Computed values

Compound & Symmetry & Functional & Result \\
\hline
yttrium nickel antimonide (Y$_{12}$Ni$_6$Sb) & Im-3, #204 & r²SCAN & magnetisation 0.029 T; spin polarisation at Fermi level -18 % \\
La4SnAs2S & P2/m & r2SCAN+rVV10 & mean interband ε2 from 800 to 2500 nm 15 \\